| compound | symmetry | case | theory | result |
|---|---|---|---|---|
| WSeS | P-6m2 | carriers: electrons | PBEsol, with HSE06's band energies | acoustic phonons' share of the electrons' resistance, to the nearest 5% 40 %; electrons' density-of-states mass on HSE06's bands 1.46 mₑ |
| CaGa2P2 | #194 | - | PBEsol, with HSE06's band energies | acoustic phonons' share of the electrons' resistance, to the nearest 5% 10 %; momentum relaxation time of electrons 33 fs; electron mobility from full matrix elements, along the best axis 250 cm²/(V s); size of the Seebeck coefficient with 10¹⁸ electrons per cm³, by that model 480 μV/K; electrons' density-of-states mass on HSE06's bands 1.44 mₑ; acoustic phonons' share of the holes' resistance, to the nearest 5% 0.00 % |